Compound	Space group	Method	net spin moment [μB per atom]
CrAu5 intermetallic	C2/m	PBEsol+SOC	0.0
HfCrGa5 intermetallic	P4/mmm	r2SCAN	0.0